Computed values

Zn6Mo (Fm-3m) was studied in GGA-PBEsol, where its electron-phonon coupling constant λ equals 0.504 and its electrons' mean free path at 300 K equals 15.45 nm.